ScMoFe4 (F-43m) by vdW-DF2 (remark: doubtful) → magnetic moment 6.71 μB per formula unit
Mn3Hf (I4mm) by DFT (r2SCAN) → total magnetic moment 0.00 μB/formula unit
L10 PdCo by DFT (r2SCAN) → net magnetic moment per f.u. 2.4 Bohr magnetons
BaNaSb (P6_3/mmc) by DFT (r2SCAN) → total magnetic moment 0.00 μB per formula unit
TeS2 (R-3m) by hybrid DFT (HSE06) → magnetic moment 0.00 μB/formula unit
SrAl2Bi2 (R-3m) by HSE06+D3 → total magnetic moment per formula unit 0.00 μB
Zn2Ni6B (P-3m1) by DFT (r2SCAN) → total spin moment 0.00 μB/formula unit
Zr4Fe2As3 (Amm2) by v2-sregTM (remark: another spin order may be lower) → net magnetic moment 3.71 μB per formula unit
NiC2N2Se2 (C2/m) by mBJ (remark: another spin order may be lower) → total magnetic moment 2.00 μB per formula unit
Fe6BC (P21/m) by DFT (r2SCAN) → net magnetic moment 14.12 μB/formula unit
Tl2HgSnS4 (I-42m) by r2SCAN+rVV10 → magnetic moment per formula unit 0.00 μB
CuLi4Cl5 (P2/m) by DFT (r2SCAN) → net moment 0.00 μB/formula unit
SrMg(TeO3)2 (P21/c) by DFT (r2SCAN) → net magnetic moment 0.00 μB per formula unit
tetragonal spinel Mn3O4 by DFT-PBE → total magnetic moment per formula unit 0.00 μB
TiZr3N4 (Pm-3m) by DFT-PBEsol → total spin moment 0.00 μB/formula unit
V2NaKO6 (C2/c) by r2SCAN+rVV10 → total magnetic moment 0.00 μB per formula unit
Y2Sr2O5 (C2/m) by DFT (r2SCAN) → magnetic moment 0.00 μB per formula unit
Ca7Mn16BeAs16 (Cm) by DFT (r2SCAN) → net magnetic moment per f.u. 0.00 Bohr magnetons
Am2FeBaS5 (I4/mcm) by DFT (r2SCAN) → total magnetic moment per formula unit 8.00 μB
PtMnZr (P4/nmm) by DFT-PBEsol (remark: not the ground state) → total spin moment per formula unit 3.8 μB
Y2HfZn6 (P6/mmm) by DFT (r2SCAN) → net magnetic moment 0.57 μB per formula unit
Ca2MnN3 (P-1) by DFT (r2SCAN) → magnetic moment 0.00 μB/formula unit
TbLiS2 (R-3m) by rev-vdW-DF2 (remark: 4f moments left out) → magnetic moment 0.00 μB/formula unit
Na5H7Se4O18 (P-1) by DFT (r2SCAN) → net moment 0.00 μB/formula unit
Fe3Pb (Pmmn) by DFT (r2SCAN) → magnetic moment per formula unit 8.35 μB
InHoCl6 (R-3) by r2SCAN+rVV10 (remark: 4f moments left out) → magnetic moment 0.00 μB per formula unit
Ca2PbNpO6 (R3) by r2SCAN+U → total magnetic moment per formula unit 0.00 μB
NaRu3O8 (P-3m1) by DFT (r2SCAN) (remark: the magnetic order is undecided) → magnetic moment per formula unit 0.00 μB
BeNi5Ge3 (P6_3/mcm) by DFT (r2SCAN) → magnetic moment per formula unit 0.00 μB
Ta5NbSn2 (P-4m2) by DFT (r2SCAN) → magnetic moment per formula unit 0.00 μB
CoW6Ta (P4/mmm) by rev-vdW-DF2 (remark: another spin order may be lower) → total magnetic moment per formula unit 1.55 μB
Mn2La4Ca2ON (I4/mmm) by DFT (r2SCAN) (remark: another spin order may be lower) → total spin moment 7.94 μB per formula unit